Calculated properties

Task: estimate the r2SCAN+rVV10 result for Ba5SnS6 (C2/m).
Answer: energy above the convex hull 55 meV per atom, E_coh 4.84 eV atom⁻¹, ρ 4.41 g/cc and ΔHf (incl. SOC) -2.086 eV atom⁻¹